Within AMSET without the carriers' screening of phonons (r2SCAN's bands fitted to HSE06's, with spin-orbit coupling), CaAlSiH (space group P3m1) (temperature: 300, bands: hse06, carriers: holes, doping: 19) is found to have an AMSET thermopower at 300 K for 10¹⁹ cm⁻³ hole doping of 175 μV K⁻¹, a p-type PF_max (AMSET, 300 K) of 4.7 μW/(cm K²) and a peak p-type ZT at 300 K with an assumed lattice thermal conductivity of 0.12. Within AMSET without the carriers' screening of phonons (r2SCAN's bands fitted to HSE06's, with spin-orbit coupling), InGa<sub>2</sub>AsTe<sub>3</sub> (space group Cm, #8) (temperature: 300, bands: hse06, carriers: holes, doping: 19) is found to have an AMSET thermopower at 300 K for 10¹⁹ cm⁻³ hole doping of 204 μV K⁻¹. YAgTe<sub>2</sub> (space group P-3m1, #164) (temperature: 300, carriers: holes, doping: 19) was studied in AMSET in r2SCAN with spin-orbit coupling, where its AMSET thermopower at 300 K for 10¹⁹ cm⁻³ hole doping equals 147 μV K⁻¹.